Q: What does r2SCAN+rVV10 give for the (1 1 -1) facet of Cu2HgSiTe3Se [Cm]?
A: The surface energy γ is 0.49 J m⁻².

Q: What does DFT-r2SCAN give for the (110) surface of HfVMo [Imma]?
A: The surface energy γ is 2.68 J m⁻².

Task: estimate the DFT-r2SCAN result for the (1 1 2) facet of Mn3Fe [P4/mmm].
Answer: surface energy γ 2.13 J m⁻²

Q: What does DFT-r2SCAN give for the (2 1 1) facet of Ga2AsSe [P4/mmm]?
A: The surface energy γ is 0.31 J m⁻².

Q: What does r2SCAN+rVV10 give for the (0 1 0) facet of Ca35WN12Te18 [P1] (remark: may be polar)?
A: The surface energy γ is 0.86 J m⁻².

Task: estimate the r2SCAN+rVV10 result for the (2 1 1) facet of La3ScO [Pm-3m].
Answer: surface energy γ 1.21 J m⁻²

Task: estimate the DFT-r2SCAN result for the (0001) facet of Sr2H3I [P-3m1] (top layer half a layer of I, then Sr).
Answer: surface energy γ 0.40 J m⁻²

Q: What does DFT-r2SCAN give for the (0 1 0) facet of IrPd4Sb5 [C2/c]?
A: The surface energy γ is 0.74 J m⁻².

Q: What does EAM (force field) give for the (11-20) facet of Co4Pd2Ni [R3m] (3.9 Å film)?
A: The surface energy γ is 2.02 J m⁻².

Task: estimate the DFT-PBEsol result for the (100) surface of V3Ni2Si [Fd-3m] (no spin).
Answer: surface energy γ 2.55 J m⁻²

Task: estimate the DFT-HSE06 result for the (0 0 1) facet of LaSn [Cmcm] (8.8 Å film) (remark: doubtful: it includes the strain energy of another functional's geometry).
Answer: surface energy γ 0.83 J m⁻²

Task: estimate the DFT-r2SCAN result for the (0001) facet of Ba2BiNbO6 [R-3].
Answer: surface energy γ 0.64 J m⁻²